We ran r2SCAN with hybrid band edges on the a-Ca0.6Si0.4O1.4/GaN insulator-semiconductor interface (remark: a learned potential made the glass) and found that its valence band discontinuity (barrier for holes) is 1.16 eV.
When crystalline NbZn on amorphous ZrO2 is calculated with r2SCAN with HSE06 band edges (remark: a learned potential made the glass; doubtful), the ΦBp is 3.986 eV.
When amorphous Mg0.7B0.3O0.99N0.11 on GaN is calculated with r2SCAN with hybrid band edges (remark: a learned potential made the glass), the valence band discontinuity (barrier for holes) is 1.508 eV.
When the crystalline Mo3TaN4/a-Al2O3 interface, with 4.5 interfacial O atoms per nm² is calculated with r2SCAN with HSE06 band edges (remark: a learned potential made the glass; doubtful), the ΦBp is 3.226 eV.
We ran r2SCAN with HSE06 band edges on crystalline Ru3Ta on amorphous HfSiO4 with 2 O/nm² between them (remark: a learned potential made the glass; doubtful) and found that its ΦBp is 4.141 eV.
When the crystalline Pd/a-Al2O3 interface, with 2 interfacial O atoms per nm² is calculated with r2SCAN with HSE06 band edges (remark: a learned potential made the glass; doubtful), the ΦBp is 2.52 eV.
When the largely disordered PbZr/a-Al2O3 interface, with 4.5 interfacial O atoms per nm² is calculated with r2SCAN with HSE06 band edges (remark: a learned potential made the glass; doubtful), the ΦBp is 4.331 eV.
We ran r2SCAN with HSE06 band edges on the crystalline Zr/a-ZrO2 interface, with 2 interfacial O atoms per nm² (remark: a learned potential made the glass; doubtful) and found that its ΦBp is 4.283 eV.
When 1L BiOI in contact with 1T-TaS2 is calculated with r2SCAN+rVV10 with HSE06 band edges (remark: this method failed a lab check: a barrier's change between two contacts, against spectra), the ΦBp is 1.592 eV.
We ran r2SCAN with hybrid band edges on the a-Si0.9Ca0.1O1.9/GaN insulator-semiconductor interface (remark: a learned potential made the glass) and found that its valence band discontinuity (barrier for holes) is 2.20 eV.
We ran r2SCAN with HSE06 band edges on crystalline W3Nb on amorphous HfO2 (remark: a learned potential made the glass; doubtful) and found that its ΦBp is 3.909 eV.
When the Re/a-HfO2 interface is calculated with r2SCAN with HSE06 band edges (remark: a learned potential made the glass; doubtful), the ΦBp is 3.72 eV.
We ran r2SCAN with HSE06 band edges on crystalline Mo3ScN4 on amorphous HfO2 with 4.5 O/nm² between them (remark: a learned potential made the glass; doubtful) and found that its ΦBp is 2.937 eV.
We ran r2SCAN with hybrid band edges on the a-Al0.7Ga0.3O1.5/GaN insulator-semiconductor interface (remark: a learned potential made the glass) and found that its valence band discontinuity (barrier for holes) is 1.31 eV.
We ran r2SCAN+rVV10 with HSE06 band edges on 1L BiOI in contact with Pd(111) (remark: this method failed a lab check: a barrier's change between two contacts, against spectra) and found that its ΦBp is 2.29 eV.
We ran r2SCAN with HSE06 band edges on the Ni3Ti/a-HfO2 interface (remark: a learned potential made the glass; doubtful) and found that its ΦBp is 3.781 eV.
When TiZn on amorphous ZrO2 is calculated with r2SCAN with HSE06 band edges (remark: a learned potential made the glass; doubtful), the ΦBp is 4.052 eV.